First-principles data

| compound | space group | case | experiment | functional | remark | result |
|---|---|---|---|---|---|---|
| SnCdAg2Se2S2 | Fmm2, no. 42 | Ce dopant on a Cd site, in the growth that favours it most | - | r²SCAN+rVV10 with HSE06 band edges | further charges may be stable | defect formation energy at the valence band maximum (q = +1) 1.01 eV |
| tetragonal MoO2 | - | - | MoO2 (P21/c): density = 6470 kg/m³ (298 K) | r²SCAN+U | - | D_calc 6.13 g/cc; E_hull (compound itself excluded from the hull) -94 meV atom⁻¹; DOS at the Fermi level 0.10 per eV per atom |
| CsNO3 | Pmmn, no. 59 | - | - | DFT (r2SCAN) | - | average electron effective mass 3.20 m0 |
| Sc4Ta2C3S3 | C2/c | - | - | DFT (r2SCAN) | - | dNN(Ta–C) 2.18 Å; dNN(Sc–C) 2.32 Å; dNN(Sc–S) 2.60 Å |